DFT results

Compound & Symmetry & Functional & Theoretical E$_g$^dir [eV] \\
\hline
Ag2GaCrO4 & P-3m1 & HSE06 & 2.55 \\